DFT results

We ran r2SCAN on NbNi₂Ir (space group Pmmn, No. 59) and found that its average Bader volume of Nb is 11.9 Å^3, its average Bader volume of Ni is 11.3 Å^3 and its average Bader volume of Ir is 17.8 Å^3.
When Ag₂As (space group P4/nmm, No. 129) is calculated with HSE06, the electronic density of states near the Fermi level (within about 0.2 eV) is 0.372 states/eV per atom.
When C₁₄H₁₈O₁₂S₂Zn(021) surface (space group P1̄, No. 2) (O termination above 3 H) is calculated with r²SCAN+rVV10, the Δz of surface O (positive away from the slab center) is -0.39 angstrom.
When TiAuIn (space group F4̄3m, No. 216) is calculated with LDA, the formation energy is -0.28 eV per atom.
When Li2MgSiO4 (space group P21/c) is calculated with HSE06, the calculated band gap is 6.67 eV.
When BaCaCdAsBi (space group Cmc2₁, No. 36) is calculated with SCAN+rVV10, the calculated band gap is 0.43 eV.
When BaTaNbO₆ (space group Cm, No. 8) (+0.75% uniaxial strain along [001]) is calculated with r2SCAN, the lattice parameter a is 9.920 angstrom, the b-axis lattice constant is 3.902 angstrom, the c lattice constant is 7.920 angstrom, the density ρ is 5.938 g/cc, the avg. NN distance r_NN is 1.962 angstrom and the shortest Ba–neighbor distance in the first coordination shell is 2.652 angstrom.
When K₈Bi₂Te (space group Immm, No. 71) is calculated with r²SCAN+rVV10, the average Bader volume of K is 26.2 Å^3, the average Bader volume of Bi is 79.0 Å^3 and the average Bader volume of Te is 74.1 Å^3.
When NiAu₃ (space group P6₃/mmc, No. 194) is calculated with HSEsol, the calculated band gap is 0.00 eV.
We ran r2SCAN on PdAu₃In (space group Cmcm, No. 63) and found that its 4d-projected local density of states at the Fermi level per eV per palladium atom is 0.17, its 5d-projected local density of states at the Fermi level per eV per gold atom is 0.087, its 5s-projected local density of states at the Fermi level per eV per indium atom is 0.13 and its 5p-projected local density of states at the Fermi level per eV per indium atom is 0.34.
When Sr₃Ca₃As₄P₂ (space group P6̄2m, No. 189) is calculated with r²SCAN+rVV10, the centroid of the Sr-projected phonon DOS is 125 1/cm, the centroid of the Ca-projected phonon DOS is 171 1/cm, the centroid of the As-projected phonon DOS is 140 1/cm and the centroid of the P-projected phonon DOS is 224 1/cm.
We ran r2SCAN on Ag₂MnSnS₄ (space group I4̄, No. 82) and found that its total magnetic moment per atom is 0.00 μ_B/atom.
When Sr12Mn6O23 (space group P-1) is calculated with r²SCAN+U shifted to the HSE06 gap, the RI (long-wavelength limit) is 2.18, the high-frequency dielectric constant ε_∞ is 4.77, the n(589 nm) is 2.36, the optical birefringence (λ → ∞) is 0.014, the optical birefringence at 589 nm is 0.099 and the optical absorption edge at 1 μm⁻¹ (direct transitions only) is 2.03 eV.
When a phosphorus substitutional on silicon in Ag₂CdSiSe₂S₂ (space group C2, No. 5) is calculated with r²SCAN with HSE06 band edges (remark: further charges may be stable), the charge-state transition level (+/-) referenced to the VBM is 1.41 eV and the charge-state transition level (+/-) under the CBM is 0.31 eV.
We ran r²SCAN+rVV10 on glassy Ta₂O₅–SiO₂–TeO₂ (43.9 mol% Ta₂O₅, 11.5 mol% SiO₂, 44.6 mol% TeO₂) (remark: a learned potential made the glass) and found that its density ρ is 6.425 g/cc, its Young modulus is 73.770 GPa, its average cation coordination number is 5.062, its average bond length is 1.936 angstrom and its formation energy per atom (E_form) is -2.472 eV per atom.
We ran WC on MnRuRhGe (space group F4̄3m, No. 216) and found that its total magnetic moment per atom is 1.01 μ_B/atom.
We ran LDA on Ti2CrIr2CuGa2 (space group P-4m2) and found that its total magnetic moment per atom is 0.12 μ_B/atom.
When Mo₄BS₈Br₃ (space group P6̄, No. 174) is calculated with r²SCAN+rVV10, the total magnetic moment per atom is 0.00 μ_B/atom.
When Ga11Ti2V11O48 (space group P1) is calculated with Meep, on r²SCAN with the gap of HSE06, the wire grid polarizer contrast ratio at 193 nm is 63.7 dB and the transmittance of the wire-grid polariser at a wavelength of 193 nm is 28 %.
When Tutton salt Cs₂Cr(SO₄)₂·6H₂O(010) surface (O termination above H, from the bulk band edges) is calculated with HSE06, the surface IP is 5.11 eV.
When La₃YSb₂ (space group Ibam, No. 72) is calculated with r²SCAN+rVV10, the 5d-projected local density of states at the Fermi level per eV per lanthanum atom is 0.75, the 4f-projected local density of states at the Fermi level per eV per lanthanum atom is 0.058, the 4d-projected local density of states at the Fermi level per eV per yttrium atom is 0.58, the 5s-projected local density of states at the Fermi level per eV per antimony atom is 0.007 and the 5p-projected local density of states at the Fermi level per eV per antimony atom is 0.085.
When Bi₂Se₂S (space group R3̄m, No. 166) is calculated with r²SCAN and r²SCAN+rVV10, the largest ω_LO among the polar modes is 249 1/cm.
When Sc6ZnGa5 (space group Cmmm) is calculated with r2SCAN, the density of states at the Fermi energy is 0.40 per eV per atom.
We ran HISS on SnGeSeTe (space group R3m, No. 160) (+1.5% biaxial strain in the (0001) plane) and found that its calculated minimum direct energy gap is 0.838 eV.